Simulation summary

| crystal | space group | system | method | remark | result | experiment |
|---|---|---|---|---|---|---|
| C7H6BrN3O | P-1, #2 | - | r2SCAN+rVV10 | - | C 2p orbital occupancy per atom 2.6; C 2p-band center vs. VBM (occupied states) -6.03 eV; H 1s orbital occupancy per atom 0.6; H 1s-band center vs. VBM (occupied states) -6.59 eV; O 2p orbital occupancy per atom 4.7; O 2p-band center vs. VBM (occupied states) -4.03 eV | - |
| As1 La2 Sn1(1 1 1) | Cmcm, #63 | - | r2SCAN | on (111), next to La and Sn | dissociation barrier of adsorbed H2 (r2SCAN) 0.31 eV; dissociative adsorption barrier of gas-phase H2 (r2SCAN) 0.14 eV; EFS(H2 dissociation, adjacent fragments, r²SCAN) -0.05 eV; r²SCAN transition state energy for dissociative chemisorption of H2 0.14 eV | - |
| zinc-blende HgSe | - | - | HSE06 | - | computed band gap 0.00 eV | band gap = 0.0 eV (zero-gap material) |
| Sc4Se5S | C2/m | - | r2SCAN | - | L* (CIELAB colour) 68; a* value -2; b* value -3; C* 4 | - |
| Ba2 Ga1 In1 O5 | Imma, #74 | - | r2SCAN | - | u_rms(Ba) along a at 298 K 0.090 Å; √⟨u_b²⟩ of Ba at 298 K 0.080 Å; u_rms of Ba along c at 298 K 0.084 Å; u_rms(In) along a at 298 K 0.060 Å; √⟨u_b²⟩ of In at 298 K 0.085 Å; u_rms of In along c at 298 K 0.060 Å | - |
| S2 Sr1 Zn1 | Pnma, #62 | - | r2SCAN | - | shear modulus G 24.3 GPa; Young's modulus 61.7 GPa; Poisson's ratio 0.27; density 3.80 g/cc; bulk modulus 43.7 GPa; universal anisotropy index (5G_V/GR + KV/KR − 6) 0.40 | - |
| La1 O2 Sb1 Y1(1 0 0) | I4mm, #107 | 3.9 Å thick | HSE12 | - | electron work function 4.06 eV | - |
| Al2 Bi1 Se4 | P4/nnc, #126 | - | r2SCAN+SOC | - | σaa/τ at zero doping and T = 900 K 0.00014 ×10¹⁸ per Ω m s; intrinsic c-axis conductivity normalised by the relaxation time τ at 900 K 9.8e-05 ×10¹⁸ per Ω m s | - |
| Al3 Cu1 Ni1 Pt1 | P4mm, #99 | - | AM05 | - | volume 13.0 Å^3/atom | - |
| IrAs3 | Im-3 | (110) surface, ending in 2 As over Ir2As2 and, on the other side, ending in As over 2 As | r2SCAN | - | average surface energy of the two slab faces 1.42 J/m2; E_CBM − ESS (lowest unoccupied surface state) 0.85 eV; average isotropic surface stress (positive = tensile) -0.2 N/m | - |
| C18H36Cl4N8O6Pt | P-1, #2 | - | r2SCAN+rVV10 | - | computed band gap 2.32 eV | - |
| In4 Pt1 Sr1 | Cmcm, #63 | - | r2SCAN | - | L* (CIELAB colour) 85; a* value 1; b* value 4; C* 4 | - |
| P3 Sr2 | Pnna, #52 | - | HSE06 | - | computed band gap 0.00 eV | - |
| YMnGa | Pnma | - | r2SCAN | - | Y 4d PDOS at EF (states/eV/Y atom) 0.40; Mn 3d PDOS at EF (states/eV/Mn atom) 0.26; Ga 4s PDOS at EF (states/eV/Ga atom) 0.007; Ga 4p PDOS at EF (states/eV/Ga atom) 0.18 | - |
| Co3 Ir1 | Pmm2, #25 | - | r2SCAN | - | Co 3d PDOS at EF (states/eV/Co atom) 0.80; Ir 5d PDOS at EF (states/eV/Ir atom) 0.74 | - |
| Fm-3m NaH(100) on R-3 MnTiO3(01-12) | - | - | r2SCAN+rVV10 | - | interface separation energy 0.726 J/m2; closest atomic contact across the interface 1.93 Å; interface dipole -2.06 eV | - |
| Ga3 Pd1 Sc1 | Pm-3m, #221 | - | r2SCAN | - | average partial charge on scandium by Bader partitioning 1.47 e; average partial charge on palladium by Bader partitioning -0.96 e; average partial charge on gallium by Bader partitioning -0.17 e | - |
| Cu1 Pd1 Sr2 | R3m, #160 | - | LDA | - | volume 29.7 Å^3/atom | - |
| Ag1 C1 Cu1 | P63/mmc, #194 | - | r2SCAN | - | net magnetic moment μ 0.00 μ_B/atom | - |
| Pb1 Pd2 Pr2 | P4/mbm, #127 | - | r2SCAN | - | L* (CIELAB colour) 74; a* value 3; b* value -7; C* 7 | - |
| Ag1 Bi1 Pt1 Te3 | Pnma, #62 | - | r2SCAN+rVV10 | - | Ag 4d PDOS at EF (states/eV/Ag atom) 0.052; Bi 6s PDOS at EF (states/eV/Bi atom) 0.005; Bi 6p PDOS at EF (states/eV/Bi atom) 0.29; Pt 5d PDOS at EF (states/eV/Pt atom) 0.073; Te 5s PDOS at EF (states/eV/Te atom) 0.014; Te 5p PDOS at EF (states/eV/Te atom) 0.17 | - |
| Ta8Ir | I4/mmm | - | r2SCAN | - | computed band gap 0.00 eV | - |
| H8 Mn1 Na3 | I-42m, #121 | - | r2SCAN | - | formation energy per atom -0.18 eV/atom | - |
| Sr2In3Bi3 | Pmmm | (112) surface, ending in In over Sr2InBi3 | r2SCAN+rVV10 | - | isotropic surface stress f (tensile positive) 0.4 N/m | - |
| YAg3Te3 | R-3 | - | HSE06 | - | computed band gap 1.77 eV | - |
| Ba1 Mg11 Pd1 | C2/m, #12 | - | r2SCAN | - | Drude plasma energy ħΩ_p 4.15 eV; root-mean-square Fermi velocity 5.52 ×10⁵ m/s; ρ0λ product 17.4 ×10⁻¹⁶ Ω m²; lowest plasma frequency ωp 3.88 eV; plasma frequency along the direction where it is highest 4.57 eV; ρλ along the most favorable axis 15.4 ×10⁻¹⁶ Ω m² | - |
| B24 C1 Mg2 | P-4n2, #118 | - | r2SCAN | - | elastic compliance sum S11 + S12 at 0 K 1.76 1/TPa; compliance coefficient S13 (0 K) -0.19 1/TPa; compliance coefficient S33 (0 K) 2.06 1/TPa | - |
| Ba4 P2 Pd1 | I-42d, #122 | at a temperature of 600 K | r2SCAN+rVV10 | - | phonon thermal conductivity 0.70 W/(m·K); isotopically pure lattice thermal conductivity 0.70 W/(m·K); lattice thermal conductivity of a polycrystal with 100 nm grains 0.61 W/(m·K); lattice thermal diffusivity (D_lat) 0.56 mm²/s; isochoric heat capacity per unit volume 1.26 MJ/(m³ K); Cv-weighted anharmonic phonon linewidth as % of frequency 5.7 | - |
| Ba2 Se3 Zn1(0 0 1) | Pnma, #62 | outermost layer Ba, subsurface Se, from the bulk band edges | r2SCAN+rVV10 | - | surface ionization potential 4.28 eV | - |
| MgZnTh2N4 | Pmm2 | - | PBEsol | - | min. optical phonon freq. at Γ (imag. as negative) 75.81 cm⁻¹ | - |
| NaSnSbTe3 | P3m1 | - | r2SCAN+rVV10 | - | formation energy per atom -0.45 eV/atom | - |
| a-In0.73W0.17Al0.1O1.755 | - | - | r2SCAN+rVV10 | a learned potential made the glass; this method failed its lab check; its conductivities tend to be low | Allen-Feldman thermal conductivity at 100 K 0.381 W/(m·K); Allen-Feldman thermal conductivity at 150 K 0.500 W/(m·K); Allen-Feldman thermal conductivity at 200 K 0.583 W/(m·K); Allen-Feldman thermal conductivity at 250 K 0.640 W/(m·K); Allen-Feldman thermal conductivity at 400 K 0.729 W/(m·K); Allen-Feldman thermal conductivity at 500 K 0.757 W/(m·K) | - |